Crystal	Space group	Theory	Remark	Highest-frequency Γ mode without LO–TO splitting [cm-1]
Sc3CrS6	R-3	DFT (r2SCAN)	without LO-TO splitting	353